{"formula": "KH2SCl", "sg": "Pmma", "xc": "r²SCAN+rVV10", "unit-cell volume (Z = 2) [Å³]": 225.0, "volume per atom [Å³]": 22.50}
{"formula": "Ca2Pd6Sn", "sg": "No. 164", "xc": "PBEsol", "unit-cell volume [Å³]": 166.5, "number of atoms in the cell": 9}